First-principles data

We ran r2SCAN+rVV10 on PdSnSe4 (space group P2/m, monoclinic) and found that its N(EF) with SOC is 0.11 per eV per atom.
When Ba5Au2Ga (space group I4/mcm, tetragonal) is calculated with r²SCAN, the N(EF) with SOC is 0.85 per eV per atom.
We ran r²SCAN on Ti6GaSb (space group Amm2, orthorhombic) and found that its N(EF) with SOC is 0.67 per eV per atom.
When LiBaGaSb2 (space group I-4m2, tetragonal) is calculated with r2SCAN+rVV10, the N(EF) with SOC is 0.001 per eV per atom.
We ran r²SCAN on Hf3Zn2Al3 (space group Cmcm, orthorhombic) and found that its N(EF) with SOC is 0.37 per eV per atom and its cohesive energy including spin-orbit coupling is 4.37 eV per atom.
We ran r2SCAN+rVV10 on In3SnSe4 (space group I4/mmm, tetragonal) and found that its N(EF) with SOC is 0.42 per eV per atom.
When Ca8PtAu2 (space group C2/m, monoclinic) is calculated with r²SCAN, the N(EF) with SOC is 0.64 per eV per atom.
We ran r²SCAN on BaYAu2Ge2 (space group P-3m1) and found that its N(EF) with SOC is 0.62 per eV per atom.